Computed values

When interstitial Ca in amorphous TiO2 (mean over sites, Fermi level at the valence band's top, against fcc Ca) is calculated with DFT (r2SCAN) (remark: the same calculation in HSE06 failed its lab check; a learned potential made the glass), the formation energy E^f[X^q] at q = +2 is -9.12 eV, the formation energy E^f[X^q] at q = +1 is -6.35 eV and the formation energy E^f[X^q] at q = 0 is -3.41 eV.

When H_i in melt-quenched amorphous O45.45Si36.36N18.18 (averaged over sites, E_F = E_VBM, relative to H2 molecules) is calculated with hybrid DFT (HSE06) (remark: this method failed its lab check in oxides; a learned potential made the glass; HSE06 spreads holes too much in silica; the carrier often lies away from the defect), the formation energy E^f[X^q] at q = 0 is 1.13 eV.